| Crystal | Space group | Theory | Result |
|---|---|---|---|
| Ti6O11(OH)2 | C2/m | DFT (r2SCAN) | phonon contribution to the Helmholtz free energy (T = 50 K) 95 meV per atom; phonon contribution to the Helmholtz free energy (T = 100 K) 94 meV per atom; phonon contribution to the Helmholtz free energy (T = 200 K) 88 meV per atom; phonon contribution to the Helmholtz free energy (T = 298 K) 75 meV per atom; phonon contribution to the Helmholtz free energy (T = 1000 K) -147 meV per atom |
| orthorhombic SrCaZnBi₂ | Cmc2₁ | r²SCAN+rVV10 | phonon contribution to the Helmholtz free energy (T = 50 K) 18 meV per atom; phonon contribution to the Helmholtz free energy (T = 100 K) 11 meV per atom; phonon contribution to the Helmholtz free energy (T = 200 K) -19 meV per atom; phonon contribution to the Helmholtz free energy (T = 298 K) -60 meV per atom; phonon contribution to the Helmholtz free energy (T = 600 K) -231 meV per atom; phonon contribution to the Helmholtz free energy (T = 1000 K) -518 meV per atom |
| T2-MgAl2C2 | P-3m1 | DFT (r2SCAN) | phonon contribution to the Helmholtz free energy (T = 50 K) 81 meV per atom; phonon contribution to the Helmholtz free energy (T = 100 K) 80 meV per atom; phonon contribution to the Helmholtz free energy (T = 200 K) 75 meV per atom; phonon contribution to the Helmholtz free energy (T = 298 K) 64 meV per atom; phonon contribution to the Helmholtz free energy (T = 600 K) -4 meV per atom; phonon contribution to the Helmholtz free energy (T = 1000 K) -147 meV per atom |
| Zr2Ga | I4/mcm | DFT (r2SCAN) | phonon contribution to the Helmholtz free energy (T = 50 K) 28 meV per atom; phonon contribution to the Helmholtz free energy (T = 100 K) 24 meV per atom; phonon contribution to the Helmholtz free energy (T = 200 K) 4 meV per atom; phonon contribution to the Helmholtz free energy (T = 298 K) -27 meV per atom; phonon contribution to the Helmholtz free energy (T = 600 K) -165 meV per atom; phonon contribution to the Helmholtz free energy (T = 1000 K) -409 meV per atom |
| α-Tb₂S₃ | - | DFT (r2SCAN) | phonon contribution to the Helmholtz free energy (T = 50 K) 34 meV per atom; phonon contribution to the Helmholtz free energy (T = 100 K) 31 meV per atom; phonon contribution to the Helmholtz free energy (T = 200 K) 14 meV per atom; phonon contribution to the Helmholtz free energy (T = 298 K) -14 meV per atom; phonon contribution to the Helmholtz free energy (T = 600 K) -141 meV per atom; phonon contribution to the Helmholtz free energy (T = 1000 K) -369 meV per atom |
| tetragonal RbO₂H₂F | P4̄2₁m | DFT (r2SCAN) | phonon contribution to the Helmholtz free energy (T = 50 K) 141 meV per atom; phonon contribution to the Helmholtz free energy (T = 100 K) 137 meV per atom; phonon contribution to the Helmholtz free energy (T = 200 K) 123 meV per atom; phonon contribution to the Helmholtz free energy (T = 298 K) 102 meV per atom; phonon contribution to the Helmholtz free energy (T = 600 K) 8 meV per atom; phonon contribution to the Helmholtz free energy (T = 1000 K) -161 meV per atom |
| monoclinic Sr₂LaSbO₆ | P2₁/c | DFT (r2SCAN) | phonon contribution to the Helmholtz free energy (T = 50 K) 54 meV per atom; phonon contribution to the Helmholtz free energy (T = 100 K) 52 meV per atom; phonon contribution to the Helmholtz free energy (T = 200 K) 39 meV per atom; phonon contribution to the Helmholtz free energy (T = 298 K) 18 meV per atom; phonon contribution to the Helmholtz free energy (T = 600 K) -84 meV per atom; phonon contribution to the Helmholtz free energy (T = 1000 K) -277 meV per atom |
| rhombohedral YZrN₂ | R3̄m | DFT (r2SCAN) | phonon contribution to the Helmholtz free energy (T = 50 K) 60 meV per atom; phonon contribution to the Helmholtz free energy (T = 100 K) 59 meV per atom; phonon contribution to the Helmholtz free energy (T = 200 K) 51 meV per atom; phonon contribution to the Helmholtz free energy (T = 298 K) 34 meV per atom; phonon contribution to the Helmholtz free energy (T = 600 K) -52 meV per atom; phonon contribution to the Helmholtz free energy (T = 1000 K) -224 meV per atom |
| BaB4Se7 | Pmn21 | DFT (r2SCAN) | phonon contribution to the Helmholtz free energy (T = 50 K) 53 meV per atom; phonon contribution to the Helmholtz free energy (T = 100 K) 50 meV per atom; phonon contribution to the Helmholtz free energy (T = 200 K) 35 meV per atom; phonon contribution to the Helmholtz free energy (T = 298 K) 12 meV per atom; phonon contribution to the Helmholtz free energy (T = 600 K) -98 meV per atom; phonon contribution to the Helmholtz free energy (T = 1000 K) -301 meV per atom |
| LaCuTeS | P21/c | DFT (r2SCAN) | phonon contribution to the Helmholtz free energy (T = 50 K) 25 meV per atom; phonon contribution to the Helmholtz free energy (T = 100 K) 20 meV per atom; phonon contribution to the Helmholtz free energy (T = 200 K) -4 meV per atom; phonon contribution to the Helmholtz free energy (T = 298 K) -39 meV per atom; phonon contribution to the Helmholtz free energy (T = 600 K) -189 meV per atom; phonon contribution to the Helmholtz free energy (T = 1000 K) -448 meV per atom |
| orthorhombic BaTb₂O₄ | Pnma | DFT (r2SCAN) | phonon contribution to the Helmholtz free energy (T = 50 K) 48 meV per atom; phonon contribution to the Helmholtz free energy (T = 100 K) 46 meV per atom; phonon contribution to the Helmholtz free energy (T = 200 K) 33 meV per atom; phonon contribution to the Helmholtz free energy (T = 298 K) 10 meV per atom; phonon contribution to the Helmholtz free energy (T = 600 K) -97 meV per atom; phonon contribution to the Helmholtz free energy (T = 1000 K) -298 meV per atom |
| DyRu2Ge2 | I4/mmm | DFT (r2SCAN) | phonon contribution to the Helmholtz free energy (T = 50 K) 32 meV per atom; phonon contribution to the Helmholtz free energy (T = 100 K) 28 meV per atom; phonon contribution to the Helmholtz free energy (T = 200 K) 9 meV per atom; phonon contribution to the Helmholtz free energy (T = 298 K) -21 meV per atom; phonon contribution to the Helmholtz free energy (T = 600 K) -155 meV per atom; phonon contribution to the Helmholtz free energy (T = 1000 K) -391 meV per atom |
| trigonal AlSiCN | P3m1 | DFT (r2SCAN) | phonon contribution to the Helmholtz free energy (T = 50 K) 105 meV per atom; phonon contribution to the Helmholtz free energy (T = 100 K) 105 meV per atom; phonon contribution to the Helmholtz free energy (T = 200 K) 102 meV per atom; phonon contribution to the Helmholtz free energy (T = 298 K) 95 meV per atom; phonon contribution to the Helmholtz free energy (T = 600 K) 46 meV per atom; phonon contribution to the Helmholtz free energy (T = 1000 K) -69 meV per atom |
| RbVF3 | Pm-3m | r²SCAN+U | phonon contribution to the Helmholtz free energy (T = 50 K) 42 meV per atom; phonon contribution to the Helmholtz free energy (T = 100 K) 39 meV per atom; phonon contribution to the Helmholtz free energy (T = 200 K) 24 meV per atom; phonon contribution to the Helmholtz free energy (T = 298 K) -1 meV per atom; phonon contribution to the Helmholtz free energy (T = 600 K) -117 meV per atom; phonon contribution to the Helmholtz free energy (T = 1000 K) -330 meV per atom |
| Ti(H2PO4)(PO4) | P21/c | r²SCAN+rVV10 | phonon contribution to the Helmholtz free energy (T = 50 K) 128 meV per atom; phonon contribution to the Helmholtz free energy (T = 100 K) 127 meV per atom; phonon contribution to the Helmholtz free energy (T = 200 K) 120 meV per atom; phonon contribution to the Helmholtz free energy (T = 298 K) 108 meV per atom; phonon contribution to the Helmholtz free energy (T = 600 K) 43 meV per atom; phonon contribution to the Helmholtz free energy (T = 1000 K) -91 meV per atom |
| monoclinic Bi₁₂NiO₂₀ | C2 | r²SCAN+U | phonon contribution to the Helmholtz free energy (T = 50 K) 47 meV per atom; phonon contribution to the Helmholtz free energy (T = 100 K) 43 meV per atom; phonon contribution to the Helmholtz free energy (T = 200 K) 25 meV per atom; phonon contribution to the Helmholtz free energy (T = 298 K) -1 meV per atom; phonon contribution to the Helmholtz free energy (T = 600 K) -121 meV per atom; phonon contribution to the Helmholtz free energy (T = 1000 K) -337 meV per atom |
| tetragonal In₂SnS | I4̄2d | r²SCAN+rVV10 | phonon contribution to the Helmholtz free energy (T = 50 K) 24 meV per atom; phonon contribution to the Helmholtz free energy (T = 100 K) 17 meV per atom; phonon contribution to the Helmholtz free energy (T = 200 K) -9 meV per atom; phonon contribution to the Helmholtz free energy (T = 298 K) -47 meV per atom; phonon contribution to the Helmholtz free energy (T = 600 K) -205 meV per atom; phonon contribution to the Helmholtz free energy (T = 1000 K) -475 meV per atom |
| rhombohedral Ca₃Si₉B₃₆C | R3m | DFT (r2SCAN) | phonon contribution to the Helmholtz free energy (T = 50 K) 114 meV per atom; phonon contribution to the Helmholtz free energy (T = 100 K) 113 meV per atom; phonon contribution to the Helmholtz free energy (T = 200 K) 111 meV per atom; phonon contribution to the Helmholtz free energy (T = 298 K) 104 meV per atom; phonon contribution to the Helmholtz free energy (T = 600 K) 58 meV per atom; phonon contribution to the Helmholtz free energy (T = 1000 K) -52 meV per atom |
| cubic MgTiRhAl | F4̄3m | DFT (r2SCAN) | phonon contribution to the Helmholtz free energy (T = 50 K) 44 meV per atom; phonon contribution to the Helmholtz free energy (T = 100 K) 42 meV per atom; phonon contribution to the Helmholtz free energy (T = 200 K) 30 meV per atom; phonon contribution to the Helmholtz free energy (T = 298 K) 8 meV per atom; phonon contribution to the Helmholtz free energy (T = 600 K) -100 meV per atom; phonon contribution to the Helmholtz free energy (T = 1000 K) -301 meV per atom |
| α-Mn₃O₄ | - | r²SCAN+U | phonon contribution to the Helmholtz free energy (T = 50 K) 66 meV per atom; phonon contribution to the Helmholtz free energy (T = 100 K) 65 meV per atom; phonon contribution to the Helmholtz free energy (T = 200 K) 57 meV per atom; phonon contribution to the Helmholtz free energy (T = 298 K) 42 meV per atom; phonon contribution to the Helmholtz free energy (T = 600 K) -41 meV per atom; phonon contribution to the Helmholtz free energy (T = 1000 K) -207 meV per atom |
| hexagonal Tl₃BO₃ | P6₃/m | DFT (r2SCAN) | phonon contribution to the Helmholtz free energy (T = 50 K) 58 meV per atom; phonon contribution to the Helmholtz free energy (T = 100 K) 52 meV per atom; phonon contribution to the Helmholtz free energy (T = 200 K) 28 meV per atom; phonon contribution to the Helmholtz free energy (T = 298 K) -4 meV per atom; phonon contribution to the Helmholtz free energy (T = 600 K) -139 meV per atom; phonon contribution to the Helmholtz free energy (T = 1000 K) -372 meV per atom |
| monoclinic ZnC₄N₂S₄O₈F₁₂ | P2₁/c | r²SCAN+rVV10 | phonon contribution to the Helmholtz free energy (T = 50 K) 99 meV per atom; phonon contribution to the Helmholtz free energy (T = 100 K) 96 meV per atom; phonon contribution to the Helmholtz free energy (T = 200 K) 86 meV per atom; phonon contribution to the Helmholtz free energy (T = 298 K) 69 meV per atom; phonon contribution to the Helmholtz free energy (T = 600 K) -12 meV per atom; phonon contribution to the Helmholtz free energy (T = 1000 K) -170 meV per atom |
| orthorhombic Sr(BH₄)₂ | Pbcn | DFT (r2SCAN) | phonon contribution to the Helmholtz free energy (T = 50 K) 197 meV per atom; phonon contribution to the Helmholtz free energy (T = 100 K) 196 meV per atom; phonon contribution to the Helmholtz free energy (T = 200 K) 189 meV per atom; phonon contribution to the Helmholtz free energy (T = 298 K) 178 meV per atom; phonon contribution to the Helmholtz free energy (T = 600 K) 125 meV per atom; phonon contribution to the Helmholtz free energy (T = 1000 K) 16 meV per atom |
| rhombohedral CaAl₂O(BO₃)₂ | R3̄c | DFT (r2SCAN) | phonon contribution to the Helmholtz free energy (T = 50 K) 102 meV per atom; phonon contribution to the Helmholtz free energy (T = 100 K) 101 meV per atom; phonon contribution to the Helmholtz free energy (T = 200 K) 95 meV per atom; phonon contribution to the Helmholtz free energy (T = 298 K) 82 meV per atom; phonon contribution to the Helmholtz free energy (T = 600 K) 15 meV per atom; phonon contribution to the Helmholtz free energy (T = 1000 K) -124 meV per atom |
| monoclinic LaY₇O₁₂ | C2/c | DFT (r2SCAN) | phonon contribution to the Helmholtz free energy (T = 50 K) 58 meV per atom; phonon contribution to the Helmholtz free energy (T = 100 K) 56 meV per atom; phonon contribution to the Helmholtz free energy (T = 200 K) 47 meV per atom; phonon contribution to the Helmholtz free energy (T = 298 K) 30 meV per atom; phonon contribution to the Helmholtz free energy (T = 600 K) -61 meV per atom; phonon contribution to the Helmholtz free energy (T = 1000 K) -239 meV per atom |
| tetragonal TlInSe2 | I4/mcm | r²SCAN+rVV10 | phonon contribution to the Helmholtz free energy (T = 50 K) 17 meV per atom; phonon contribution to the Helmholtz free energy (T = 100 K) 8 meV per atom; phonon contribution to the Helmholtz free energy (T = 200 K) -26 meV per atom; phonon contribution to the Helmholtz free energy (T = 298 K) -70 meV per atom; phonon contribution to the Helmholtz free energy (T = 600 K) -252 meV per atom; phonon contribution to the Helmholtz free energy (T = 1000 K) -552 meV per atom |
| monoclinic K₂SrCeSe₄ | P2/m | r²SCAN+rVV10 | phonon contribution to the Helmholtz free energy (T = 50 K) 21 meV per atom; phonon contribution to the Helmholtz free energy (T = 100 K) 16 meV per atom; phonon contribution to the Helmholtz free energy (T = 200 K) -9 meV per atom; phonon contribution to the Helmholtz free energy (T = 298 K) -46 meV per atom; phonon contribution to the Helmholtz free energy (T = 600 K) -203 meV per atom; phonon contribution to the Helmholtz free energy (T = 1000 K) -471 meV per atom |
| orthorhombic K₂GdF₅ | Pnma | DFT (r2SCAN) | phonon contribution to the Helmholtz free energy (T = 50 K) 38 meV per atom; phonon contribution to the Helmholtz free energy (T = 100 K) 35 meV per atom; phonon contribution to the Helmholtz free energy (T = 200 K) 19 meV per atom; phonon contribution to the Helmholtz free energy (T = 298 K) -7 meV per atom; phonon contribution to the Helmholtz free energy (T = 600 K) -129 meV per atom; phonon contribution to the Helmholtz free energy (T = 1000 K) -350 meV per atom |
| tetragonal BaCu₂As₂ | I4/mmm | DFT (r2SCAN) | phonon contribution to the Helmholtz free energy (T = 50 K) 21 meV per atom; phonon contribution to the Helmholtz free energy (T = 100 K) 15 meV per atom; phonon contribution to the Helmholtz free energy (T = 200 K) -11 meV per atom; phonon contribution to the Helmholtz free energy (T = 298 K) -49 meV per atom; phonon contribution to the Helmholtz free energy (T = 600 K) -209 meV per atom; phonon contribution to the Helmholtz free energy (T = 1000 K) -481 meV per atom |
| tetragonal ordered ZnTe₀.₂₅Se₀.₅S₀.₂₅ | I4̄2m | DFT (r2SCAN) | phonon contribution to the Helmholtz free energy (T = 50 K) 29 meV per atom; phonon contribution to the Helmholtz free energy (T = 100 K) 24 meV per atom; phonon contribution to the Helmholtz free energy (T = 200 K) 4 meV per atom; phonon contribution to the Helmholtz free energy (T = 298 K) -28 meV per atom; phonon contribution to the Helmholtz free energy (T = 600 K) -169 meV per atom; phonon contribution to the Helmholtz free energy (T = 1000 K) -414 meV per atom |
| calcite-type ZnCO₃ | - | DFT (r2SCAN) | phonon contribution to the Helmholtz free energy (T = 50 K) 104 meV per atom; phonon contribution to the Helmholtz free energy (T = 100 K) 103 meV per atom; phonon contribution to the Helmholtz free energy (T = 200 K) 96 meV per atom; phonon contribution to the Helmholtz free energy (T = 298 K) 82 meV per atom; phonon contribution to the Helmholtz free energy (T = 600 K) 11 meV per atom; phonon contribution to the Helmholtz free energy (T = 1000 K) -132 meV per atom |
| YRhB4 | Pbam | DFT (r2SCAN) | phonon contribution to the Helmholtz free energy (T = 50 K) 84 meV per atom; phonon contribution to the Helmholtz free energy (T = 100 K) 83 meV per atom; phonon contribution to the Helmholtz free energy (T = 200 K) 77 meV per atom; phonon contribution to the Helmholtz free energy (T = 298 K) 65 meV per atom; phonon contribution to the Helmholtz free energy (T = 600 K) -5 meV per atom; phonon contribution to the Helmholtz free energy (T = 1000 K) -149 meV per atom |